We ran LDA on CdCsF6NiRb in F-43m, cubic (spins antiparallel between neighbouring (111) planes) (remark: doubtful: it includes the strain energy of another functional's geometry) and found that its total energy minus that of the run with ferromagnetic starting moments is -14.93 meV per Ni atom.